Computed values

With r²SCAN0, we obtain for K2B4O7 (P-1) a unit cell volume of 612.6 Å³ and a number of atoms in the cell of 52.
Calculations on HfNbCN (I41md) with HISS yield a cell volume V (16 atoms) of 181.1 Å³.
Calculations on RbZnSb (C2/m) with r²SCAN+rVV10 yield a cell volume of 406.1 Å³ and a number of atoms in the cell of 12.
With PET-MAD-S 1.6 (machine-learned potential), we obtain for Mg6HgO7 (R-3m) a cell volume V (hexagonal axes, 42 atoms) of 418.6 Å³.
Calculations on Ni3Co4Pt (No. 25) with PBEsol yield a unit-cell volume of 88.75 Å³ and a number of formula units Z of 1.
With PBEsol, we obtain for MoCo5Pt6 (Immm) a volume of the unit cell (24 atoms) of 317.0 Å³.
Calculations on CsRbLi4P2 (Pmm2) with PET-MAD-S 1.6+D3(BJ) (machine-learned potential) yield a unit cell volume of 188.0 Å³ and a number of atoms in the cell of 8.
Calculations on Sn3AsSe6 (No. 11) with r²SCAN+rVV10 yield a volume of the unit cell of 518.6 Å³, a number of formula units Z of 2 and a volume per atom of 25.93 Å³.
Calculations on Al3Pt (No. 11) with r²SCAN+SOC yield a volume of the unit cell of 123.2 Å³ and a number of formula units Z of 2.
Calculations on HfPbF6 (No. 148) with PBE yield a volume of the conventional unit cell (hexagonal axes) of 355.0 Å³ and a number of atoms in the cell of 24.
With r2SCAN, we obtain for Ni4MoV (No. 12) a volume of the conventional unit cell of 138.7 Å³ and a number of atoms in the cell of 12.
Calculations on rubidium tetrachloroaurate(III) (RbAuCl4) (No. 15) with r²SCAN+rVV10 yield a conventional cell volume (24 atoms) of 675.4 Å³ and a volume per atom of 28.14 Å³.
Calculations on Pb2Cs2I5Br (No. 139) with PBE yield a conventional cell volume of 1015 Å³ and a number of formula units Z of 2.
Calculations on CrAu4 (I4/m) with r2SCAN yield a conventional cell volume of 171.0 Å³ and a number of atoms in the cell of 10.
Calculations on Al2Ga3N2Sb3 (No. 8) with WC yield a cell volume of 403.3 Å³, a number of formula units Z of 2 and a volume per atom of 20.16 Å³.
With r²SCAN+rVV10, we obtain for Al3AsTe3 (C2221) a cell volume (28 atoms) of 803.9 Å³.